First-principles data

With r2SCAN, we obtain for KCoH3 (space group P63/mmc) a logarithmic volume derivative of the magnetic moment of 0.17 and a K of 30.6 GPa.

With r2SCAN, we obtain for ordered Hf0.5Ti0.5Au3 (space group Pmm2) a logarithmic volume derivative of the magnetic moment of 3.60 and a K of 163 GPa.

Calculations on Ti2Si (titanium silicide) (space group Pnma) with r2SCAN yield a logarithmic volume derivative of the magnetic moment of 5.21 and a K of 140 GPa.

Calculations on Ti5Co3 intermetallic (space group P4/mmm) with r2SCAN yield a logarithmic volume derivative of the magnetic moment of 2.05 and a K of 143 GPa.

With r2SCAN, we obtain for Nb5Cr4Fe intermetallic (space group P4/mmm) a logarithmic volume derivative of the magnetic moment of 3.63 and a K of 183 GPa.

With r2SCAN, we obtain for Ti2Pd3Pt (space group Cmmm) a logarithmic volume derivative of the magnetic moment of 0.81 and a K of 194 GPa.

With r2SCAN+U, we obtain for Zn2CrO4 (zinc chromium oxide) (space group Imma) a logarithmic volume derivative of the magnetic moment of 0.20 and a K of 184 GPa.

Calculations on FeCo3Si4 (space group R3) with r2SCAN yield a logarithmic volume derivative of the magnetic moment of 3.43 and a K of 222 GPa.

Calculations on mangangordonite (MnAl2(PO4)2(OH)2·8H2O) with r2SCAN+U yield a logarithmic volume derivative of the magnetic moment of 0.00 and a K of 56.5 GPa.

Calculations on Cu2MgO4 (copper magnesium oxide) (space group R3m) with r2SCAN yield a logarithmic volume derivative of the magnetic moment of 0.31 and a K of 170 GPa.

With r2SCAN+U, we obtain for PbNiCo3O8 (lead nickel cobalt oxide) (space group C2/m) a logarithmic volume derivative of the magnetic moment of 0.47 and a K of 123 GPa.

With r2SCAN, we obtain for tau1-Fe3Al3Si2 a logarithmic volume derivative of the magnetic moment of 3.55 and a K of 148 GPa.